{"formula": "MnFeSbO6", "sg": "P42nm", "xc": "r2SCAN+rVV10", "conventional cell volume (Z = 2) [Å³]": 185.9}
{"formula": "molybdenum trioxide", "sg": "P4/nmm", "xc": "CHGNet 0.3.0 (machine-learned potential)", "conventional cell volume (Z = 2) [Å³]": 119.8}
{"formula": "Pt2BeGe", "sg": "Fm-3m", "xc": "r2SCAN", "conventional cell volume (16 atoms) [Å³]": 217.7, "volume per atom [Å³]": 13.61}
{"formula": "AlBP2", "sg": "I-42d", "xc": "r2SCAN", "conventional cell volume (Z = 4) [Å³]": 251.2, "volume per atom [Å³]": 15.70}
{"formula": "Cs3NaLa2Ru2O12", "sg": "P-4m2", "xc": "N12", "conventional cell volume [Å³]": 312.6, "number of atoms in the cell": 20}
{"formula": "CuAu-ordered GaAlAs2", "sg": "P-4m2", "xc": "CHGNet 0.3.0 (machine-learned potential)", "conventional cell volume [Å³]": 94.82, "number of formula units Z": 1, "volume per atom [Å³]": 23.71}
{"formula": "Na3Y3NpSe8", "sg": "R-3m", "xc": "r2SCAN+rVV10", "conventional cell volume (hexagonal axes, Z = 3) [Å³]": 1208}
{"formula": "Ba2PrSbO6", "sg": "Fm-3m", "xc": "PBEsol", "conventional cell volume (40 atoms) [Å³]": 625.1}
{"formula": "Nb8V", "sg": "I4/mmm", "xc": "LDA", "conventional cell volume [Å³]": 301.5, "number of formula units Z": 2, "volume per atom [Å³]": 16.75}
{"formula": "SrMg2O3", "sg": "Immm", "xc": "rigid-ion Morse (force field)", "conventional cell volume (12 atoms) [Å³]": 149.4}
{"formula": "FeCrO(PO4)", "sg": "Pnma", "xc": "r2SCAN+U", "conventional cell volume [Å³]": 348.8, "number of atoms in the cell": 32}
{"formula": "ordered GaAs0.8Sb0.2", "sg": "I-4m2", "xc": "r2SCAN", "conventional cell volume (20 atoms) [Å³]": 478.2, "volume per atom [Å³]": 23.91}